Calculated properties

| crystal | space group | functional | unit cell volume (hexagonal axes) [Å³] | number of formula units Z |
|---|---|---|---|---|
| Li2CuAl | R-3m | r2SCAN+rVV10 | 328.3 | 6 |